DFT results

orthorhombic ZrSe (space group Cmcm)
functional: DFT-HSE06
remark: doubtful: it includes the strain energy of another functional's geometry
total-energy difference E − E_P-6m2: 111.1 meV/atom